We ran rev-vdW-DF2 on hexagonal TiFeIr6 (P-6m2) (remark: not the ground state) and found that its magnetic moment is 2.11 μB per formula unit. We ran r2SCAN+rVV10 on tetragonal MoGeBi (P4/nmm) and found that its magnetic moment is 0.00 μB per formula unit. We ran r2SCAN meta-GGA on orthorhombic lanthanum dicyanamide (LaC6N9) (Cmcm) and found that its magnetic moment is 0.00 μB per formula unit. When cubic TaRuPt4 (F-43m) is calculated with HSE06 hybrid DFT (remark: another spin order may be lower), the magnetic moment is 1.37 μB per formula unit.